DFT results

Formula & Symmetry & Theory & Result \\
\hline
BGa$_{3}$In$_{2}$P$_{6}$ & Pmm2, No. 25 & PET-OMat-S (machine-learned potential) & cell volume V 249.6 Å³; number of formula units Z 1 \\
MoPt2-type Pt$_{2}$V & - & PET-OMat-S (machine-learned potential) & cell volume V (6 atoms) 88.20 Å³ \\
N$_{3}$NbTa$_{2}$ & R32, No. 155 & r2SCAN+D3(BJ)-ATM+SOC & cell volume V (hexagonal axes) 193.2 Å³; number of atoms in the cell 18; volume per atom 10.74 Å³ \\
cubic sodium tungsten bronze (NaO$_{3}$W) & - & DFT-r2SCAN & cell volume V (5 atoms) 58.25 Å³ \\
AsCo$_{2}$Te$_{2}$ & P6$_{3}$/mmc, No. 194 & r2SCAN+rVV10 & cell volume V (Z = 2) 189.8 Å³ \\
F$_{6}$LiSb & R$\bar{3}$, No. 148 & r2SCAN+D3(BJ)-ATM+SOC & cell volume V (hexagonal axes) 295.9 Å³; number of atoms in the cell 24 \\
AlZr$_{3}$ & P$\bar{6}$m2, No. 187 & DFT (LDA) & cell volume V (Z = 1) 82.47 Å³ \\
Ni$_{3}$PdTe$_{8}$ & C2/m, No. 12 & r2SCAN+rVV10 & cell volume V 585.4 Å³; number of atoms in the cell 24 \\